First-principles data

Crystal & Space group & Theory & Result \\
\hline
TiAu8Al2 & C2/m & r²SCAN & Ti 3d PDOS per atom integrated over occupied states 2.8; occupied Ti 3d band center relative to the Fermi level -2.16 eV; Au 5d PDOS per atom integrated over occupied states 9.7; occupied Au 5d band center relative to the Fermi level -4.97 eV; Al 3p PDOS per atom integrated over occupied states 2.5; occupied Al 3p band center relative to the Fermi level -4.48 eV \\
In4GeSe4 & Pa-3 & r2SCAN+rVV10 & In 5s PDOS per atom integrated over occupied states 1.1; occupied In 5s band centre relative to the VBM -5.17 eV; In 5p PDOS per atom integrated over occupied states 1.6; Ge 4s PDOS per atom integrated over occupied states 1.3; occupied Ge 4s band centre relative to the VBM -7.99 eV; Ge 4p PDOS per atom integrated over occupied states 3.0 \\
C2H2Cl4 & #19 & r2SCAN+rVV10 & C 2p PDOS per atom integrated over occupied states 2.9; H 1s PDOS per atom integrated over occupied states 0.7; occupied H 1s band centre relative to the VBM -5.47 eV; Cl 3p PDOS per atom integrated over occupied states 5.1; occupied Cl 3p band centre relative to the VBM -1.71 eV \\
CsBePaSe4 & #11 & r2SCAN+rVV10 & Cs 5p PDOS per atom integrated over occupied states 6.0; occupied Cs 5p band centre relative to the VBM -8.35 eV; Pa 6d PDOS per atom integrated over occupied states 2.7; Pa 5f PDOS per atom integrated over occupied states 1.6; occupied Pa 5f band centre relative to the VBM -1.59 eV; Se 4p PDOS per atom integrated over occupied states 4.4 \\
Ba2GeAsP & P21/m & r2SCAN+rVV10 & Ba 5p PDOS per atom integrated over occupied states 6.0; occupied Ba 5p band center relative to the Fermi level -13.67 eV; Ge 4s PDOS per atom integrated over occupied states 1.5; occupied Ge 4s band center relative to the Fermi level -8.70 eV; Ge 4p PDOS per atom integrated over occupied states 3.0; As 4s PDOS per atom integrated over occupied states 1.7 \\
Y3ScO6 & Ia-3 & r²SCAN & Y 4d PDOS per atom integrated over occupied states 1.2; occupied Y 4d band centre relative to the VBM -2.00 eV; Sc 3d PDOS per atom integrated over occupied states 1.1; occupied Sc 3d band centre relative to the VBM -1.97 eV; O 2p PDOS per atom integrated over occupied states 5.0; occupied O 2p band centre relative to the VBM -1.45 eV \\
FeRhPtZn & #216 & r²SCAN & Zn 3d PDOS per atom integrated over occupied states 10; occupied Zn 3d band center relative to the Fermi level -7.62 eV \\
PdIn8Sn2 & #12 & r²SCAN & Pd 4d PDOS per atom integrated over occupied states 9.3; occupied Pd 4d band center relative to the Fermi level -3.47 eV; In 5s PDOS per atom integrated over occupied states 1.3; occupied In 5s band center relative to the Fermi level -4.94 eV; In 5p PDOS per atom integrated over occupied states 1.7; occupied In 5p band center relative to the Fermi level -3.53 eV \\